DFT results

[r²SCAN+rVV10] Hg2GeSe (Pmn2_1): electric field gradient Vzz at Ge = -5.28 ×10²¹ V/m², (Vxx − Vyy)/Vzz at the Ge site = 0.11, absolute value of eQV_zz/h at the germanium nucleus = 25.0 MHz, highest zero-field quadrupole resonance frequency of the Ge nuclei = 4.16 MHz, electric field gradient Vzz at Se = -7.55 ×10²¹ V/m², (Vxx − Vyy)/Vzz at the Se site = 0.23
[r²SCAN+rVV10] Bi2Sc2BaO (P4/mmm): modulus of rigidity (G) = 37 GPa, modulus of elasticity = 91 GPa
[DFT-r2SCAN] Au6Ba12Sb (Im-3): Au–Au nearest-neighbor distance = 2.94 Å, nearest-neighbour bond length d(Ba–Au) = 3.20 Å, nearest-neighbour bond length d(Ba–Sb) = 4.08 Å
[DFT-r2SCAN] SiGe, diffusion of interstitial boron, ordered zinc-blende, -1 charge state: three-dimensional diffusion barrier = 0.59 eV
[DFT-r2SCAN] Cu5Bi2B4O14 (P-1): effective hole mass 5° away from the [01−1] direction = 2.6 m0, effective mass of holes at 35° to the bc-plane normal = 12 m0, effective hole mass 23° away from the [111] direction = 21 m0
[DFT-r2SCAN] Ga7IrBa2 (P-4m2): density ρ = 7.28 g/cm³
[DFT-r2SCAN] MnFe14Ge (Cmmm): average Bader charge of Mn = 0.29 e, average Bader charge of Fe = 0.01 e, average Bader charge of Ge = -0.45 e
[DFT-r2SCAN] GaP (F-43m), gallium-vacancy-assisted migration of gallium-site boron, zinc-blende, -3 charge state (remark: The lowest form's or the saddle's largest moves, in the smaller cell and then in HSE06, add up to over 0.8 Å, so HSE06's value is less sure): three-dimensional migration energy = 3.16 eV, energy of the highest saddle point for an impurity jump = 3.16 eV
[DFT-HSE06] CuS3O9 (Cc): computed energy band gap = 3.93 eV
[PET-OMat-S (machine-learned potential)] PbCdRhIr (F-43m), on the lattice of IrRhCdGa: lowest zone-centre optic mode frequency (negative when imaginary) = 147.7 cm^-1
[r²SCAN+U] Mn2Ti3SbP6O24 (R3): magnetisation μ0M = 0.026 T
[r²SCAN with HSE06 band edges] cotunnite-type CaF2, H_i defect, in the growth that favours it most: energy of defect formation with the Fermi level at the gap centre = 1.97 eV
[r²SCAN with spin–orbit coupling] CrCeB4 (Pbam): Ce orbital moment for magnetization along the c axis = -0.007 Bohr magnetons, Cr orbital moment for magnetization along the c axis = -0.032 Bohr magnetons, m_orb(Ce) for M ∥ b = 0.027 Bohr magnetons, m_orb(Cr) for M ∥ b = -0.028 Bohr magnetons
[r²SCAN with HSE06 band edges] MgTe2O5 (Pbcn), Mg_Te defect (remark: further charges may be stable): zero-phonon line for electron capture in charge state -1 = 1.90 eV, relaxation energy for electron capture in charge state -1 = 0.90 eV, average phonon energy ⟨ħω⟩ for electron trapping at a defect of charge -1 = 54 meV, Huang–Rhys factor S (lower bound, electron capture, q = -1) = 16.7, classical electron capture barrier for charge state -1 = 0.28 eV, emission peak energy for radiative electron capture in charge state -1 = 1.00 eV
[HSE06 with spin–orbit coupling] Sn2La2O7 (Fd-3m), hole carriers: thermopower S with 1e+18 carriers/cm³ at 300 K = 676 uV/K, thermopower S with 1e+19 carriers/cm³ at 300 K = 479 uV/K, thermopower S with 1e+20 carriers/cm³ at 300 K = 286 uV/K, thermopower S with 1e+21 carriers/cm³ at 300 K = 118 uV/K
[r²SCAN+rVV10 with HSE06 band edges] CuLa3SiSe7 (P6_3), Cr_Cu defect, in the growth that favours it most: formation energy at the VBM for charge state +2 = -1.42 eV, formation energy at the VBM for charge state +1 = -0.45 eV, formation energy at the VBM for charge state 0 = 0.91 eV